crystal & symmetry & system & method & remark & charge-carrier drift mobility μ at a temperature of 300 K [cm²/(V s)] & μ$_w$ (300 K) [cm²/(V s)] & diffusivity at 300 K [cm²/s] & transport lifetime τ$_{tr}$ at 300 K [fs] & acoustic-phonon resistivity share ρ$_{ac}$/ρ to the nearest 5% & conductivity effective mass at 300 K [m_0] \\
\hline
MgO2 & Pa-3 & holes & PBEsol on HSE06 bands & The power factor isn't converged with the carriers' mesh of wavevectors; At their thermal speed the carriers would travel less than 0.5 nm between collisions, so transport in bands, which the calculation assumes, doesn't hold & 3.4 & 88 & 0.088 & 7.9 & 10 & 4.0 \\